amorphous In25.4Zn11.4Ga5.5O57.7 | r2SCAN+rVV10 (remark: a learned potential made the glass) | optical dielectric constant 4.38 | ε_static 15.4
Sr7MgSi4 (No. 215) | HSE06 | calculated energy gap 0.81 eV